Computed values

According to r2SCAN+rVV10, P42/mnm GeO2(110) on Cmc21 Ag2GeS3(010) has a work of separation of 0.89 J/m², a shortest distance across of 1.86 Å and an interface dipole of 0.64 eV.
At the r2SCAN+rVV10 level, cubic CaF₂(111) grown on hexagonal MgTe(10-10) shows a work of separation of 0.495 J/m², a shortest distance across of 1.91 Å and an interface dipole of -1.46 eV.